Calculated properties

V2Te2O9 [P2_1/c, no. 14], H interstitial defect (H_i)
functional: r2SCAN with HSE06 band edges
number of unpaired electrons (q = +1): 0.00
number of unpaired electrons (q = 0): 1

MgRh3Al2 [P-3m1, no. 164]
functional: r2SCAN
average QTAIM charge of Mg: 1.61 e
average QTAIM charge of Rh: -1.85 e
average QTAIM charge of Al: 1.98 e

CrRu2Ir6 [C2/m, no. 12], (001) in-plane biaxial strain of +1.6%, no out-of-plane cell relaxation
functional: r2SCAN
mean nearest-neighbor separation: 2.646 Å
min. Ru–1NN distance: 2.616 Å
longest center-to-vertex distance in the Ru coordination polyhedron: 2.750 Å

K2PbNiF6 [Pmmn, no. 59]
functional: r2SCAN+U
shortest Ni–F distance: 1.99 Å
shortest Pb–F distance: 2.40 Å
shortest K–F distance: 2.65 Å

CuGe2P3(011) slab [Imm2, no. 44]
functional: r2SCAN
E_surf: 0.84 J m-2

Heusler Co2ZrSn [Fm-3m]
functional: r2SCAN
average QTAIM charge of Co: -0.64 e
average QTAIM charge of Zr: 1.45 e
average QTAIM charge of Sn: -0.17 e

SrLa2SnC [P4/mmm, no. 123]
functional: r2SCAN
Sr 4d contribution to N(EF) in states per eV per Sr atom: 0.064
La 5d contribution to N(EF) in states per eV per La atom: 0.14
La 4f contribution to N(EF) in states per eV per La atom: 0.045
Sn 5s contribution to N(EF) in states per eV per Sn atom: 0.003
Sn 5p contribution to N(EF) in states per eV per Sn atom: 0.091
C 2p contribution to N(EF) in states per eV per C atom: 0.30

GeSeS [P2_1/c, no. 14], Sb at the Ge position (Sb_Ge)
functional: r2SCAN+rVV10 with HSE06 band edges
PL band width W(300 K) for hole capture by the -1 state: 0.33 eV

La4AuGeN [Cmcm]
functional: r2SCAN
average volume per atom: 27.7 Å³ per atom

amorphous Si0.43N0.31H0.26 (density 1.986 g/cm³)
functional: r2SCAN+rVV10
remark: a learned potential made the glass
vibrational specific heat (harmonic, T = 100 K): 0.255 J/g·K
vibrational specific heat (harmonic, T = 150 K): 0.425 J/g·K
vibrational specific heat (harmonic, T = 200 K): 0.577 J/g·K
vibrational specific heat (harmonic, T = 250 K): 0.710 J/g·K
vibrational specific heat (harmonic, T = 300 K): 0.821 J/g·K
vibrational specific heat (harmonic, T = 400 K): 0.987 J/g·K

Sc5Rh6Au [Immm, no. 71]
functional: r2SCAN
density of states at the Fermi level with spin-orbit coupling: 0.34 per eV per atom

LaAu2Sn2 [P2_1/m, no. 11]
functional: r2SCAN
real part of the dielectric function at 633 nm: 0.63
optical dielectric constant (imaginary part, 633 nm): 22

VMoCr2 [P4/mmm]
functional: r2SCAN
magnetization: 0.14 T
electron spin polarisation at εF: -39 %

HoCrTeO6 [P-31c, no. 163]
functional: r2SCAN+U
electron effective mass for density of states calculations: 0.86 m₀
conduction band effective density of states Nc at 300 K: 2e+19 cm^-3
energy distance to the next-lowest conduction band with the same spin orientation: 0.00 eV
hole mass: 4.4 m₀
mh* (DOS): 5.4 m₀
VB effective density of states at 300 K: 3.2e+20 cm^-3

ScMgAu2Al2 [P-3m1]
functional: r2SCAN
wavelength at the reflectance minimum: 510 nm
reflectivity at the bottom of the spectral dip: 47 %

bilayer perovskite Sr3Rh2O7
functional: r2SCAN
average volume per atom: 13.1 Å³ per atom

Hf2Ti3Zn3 [Pmmm, no. 47]
functional: r2SCAN
11 component of the elastic stiffness tensor in Voigt notation: 155 GPa
12 component of the elastic stiffness tensor in Voigt notation: 69.6 GPa
13 component of the elastic stiffness tensor in Voigt notation: 94.6 GPa
22 component of the elastic stiffness tensor in Voigt notation: 150 GPa
23 component of the elastic stiffness tensor in Voigt notation: 88.3 GPa
33 component of the elastic stiffness tensor in Voigt notation: 149 GPa

CoTe2 [Pa-3]
functional: r2SCAN
g(EF): 0.27 per eV per atom

Tl2MgGeSe4 [I-42m, no. 121]
functional: r2SCAN+rVV10
average QTAIM charge of Tl: 0.57 e
average QTAIM charge of Mg: 1.64 e
average QTAIM charge of Ge: 1.01 e
average QTAIM charge of Se: -0.95 e

trigonal silica(01-11)/orthorhombic CsCuO(100) stack
functional: r2SCAN+rVV10
shortest interatomic distance across the interface: 1.61 Å

Nd3GaO6 [Cmc2_1, no. 36]
functional: r2SCAN
κL along the highest-κ direction at 300 K (r2SCAN, BTE): 5.84 W m⁻¹ K⁻¹

Nb3S4 [P6_3/m, no. 176]
functional: r2SCAN
ħω_ph at 50% of cumulative ρ(77 K): 14 meV

CdZn3Se4 [P-4m2, no. 115], H interstitial defect (H_i)
functional: DD-RSH-CAM
(+/-) thermodynamic transition level above the valence band edge: 2.03 eV
(+/-) thermodynamic transition level below the conduction band edge: 0.67 eV

Cs2AuCdI [P4/nmm, no. 129], at 8 gigapascals
functional: PBEsol
remark: without LO-TO splitting
highest-frequency Γ mode without LO–TO splitting: 144 1/cm

KRaBiO4 [I4mm, no. 107]
functional: HSE06
calculated band-gap energy: 2.31 eV

Tl2YbP4O12 [I-4, no. 82]
functional: r2SCAN
energy above the convex hull: 31 meV atom⁻¹
E_coh per atom: 5.15 eV per atom
crystallographic density Dx: 5.27 g cm⁻³
formation energy with SOC: -2.297 eV per atom

La6SiSb2S3 [C2/m, no. 12]
functional: r2SCAN+rVV10
n(La 5d) per atom summed over filled states: 2.0
n(La 4f) per atom summed over filled states: 0.2
occupied La 4f band center relative to the Fermi level: -2.04 eV
n(Si 3p) per atom summed over filled states: 3.0
occupied Si 3p band center relative to the Fermi level: -1.24 eV
n(Sb 5s) per atom summed over filled states: 1.4

L12-ordered CrPt3
functional: r2SCAN+rVV10
E_f: -0.33 eV per atom

P-3m1 MgBr2(0001) on P-3m1 ZrSe2(0001)
functional: r2SCAN+rVV10
ideal work of separation (W_sep): 0.247 J m-2
shortest interatomic distance across the interface: 3.88 Å
interface dipole: -0.0978 eV

Ba2NiGa7 [P-4m2, no. 115]
functional: r2SCAN
plasma frequency: 3.99 eV
rms electron group velocity at EF: 5.00 ×10⁵ m/s
ρ0 × λ: 17.8 ×10⁻¹⁶ Ω m²
smallest principal plasma frequency: 3.10 eV
maximum plasma energy ħω_p: 4.37 eV
best-axis ρλ: 14.8 ×10⁻¹⁶ Ω m²

C5H6Br2N2O2 [Pnma, no. 62]
functional: r2SCAN+rVV10
energy above the convex hull: 344 meV atom⁻¹
E_coh per atom: 4.39 eV per atom
crystallographic density Dx: 2.44 g cm⁻³

CoAlF5 [C2/m, no. 12]
functional: r2SCAN+U
net spin moment: 0.00 μB/atom